Calculated properties

crystal & space group & functional & result \\
\hline
Ti2GeSi3 & Pmmn & r²SCAN & shear modulus G 105 GPa; Young's modulus (Y) 247 GPa \\
AgCdVO4 & Pnma & r²SCAN & shear modulus G 31.6 GPa; Young's modulus (Y) 86.0 GPa; Poisson's coefficient ν 0.36; crystal density 5.94 g/cm3; K 105 GPa; universal anisotropy factor A$_{U}$ 0.02 \\